Crystal  Symmetry  Theory  Remark  Result
Ni2Pd3CoFe2  R3m  PET-OMat-S (machine-learned potential)  -  conventional cell volume (hexagonal axes, Z = 3) 311.1 Å³
SnCuLa3S7  P6_3  r²SCAN  -  conventional cell volume (Z = 2) 582.7 Å³
La2Si3  Imm2  r²SCAN  -  conventional cell volume (Z = 2) 252.4 Å³
2H-MnBaO3  P6_3/mmc  GGA-PBEsol  not the ground state  conventional cell volume 134.5 Å³; number of atoms in the cell 10
TaPd  P4/nmm  GGA-PBEsol  -  conventional cell volume 64.44 Å³; number of atoms in the cell 4
qtz-C8H4F6N4Zn  -  r2SCAN+rVV10  -  conventional cell volume 792.8 Å³; number of formula units Z 3
SrCaLaCu2ZnSi3  P63mc  r²SCAN  -  conventional cell volume 391.1 Å³; number of formula units Z 2; volume per atom 21.73 Å³
Cu2Yb  Fd-3m  PET-OMat-S (machine-learned potential)  -  conventional cell volume 391.7 Å³; number of atoms in the cell 24
CoIrZr2  Cmcm  r²SCAN  -  conventional cell volume 278.4 Å³; number of atoms in the cell 16; volume per atom 17.40 Å³
WIn2N4  R-3  r²SCAN  -  conventional cell volume (hexagonal axes) 2105 Å³; number of formula units Z 18
NbIrP  P-62m  HSE  -  conventional cell volume 128.6 Å³; number of formula units Z 3
Gd2BiO2  I4/mmm  r²SCAN  -  conventional cell volume 208.4 Å³; number of formula units Z 2; volume per atom 20.84 Å³
SnC  R-3m  PET-OMAD-S (machine-learned potential)  -  conventional cell volume (hexagonal axes, Z = 6) 196.5 Å³; volume per atom 16.37 Å³
Cs2Ac2PaS6  C2/m  r2SCAN+rVV10  -  conventional cell volume (Z = 2) 788.7 Å³
cristobalite-type BPO4  I-4  PET-OMAD-S+D3(BJ) (machine-learned potential)  -  conventional cell volume (Z = 2) 124.9 Å³
RhTi2  I4/mcm  r²SCAN  -  conventional cell volume (Z = 4) 198.2 Å³; volume per atom 16.52 Å³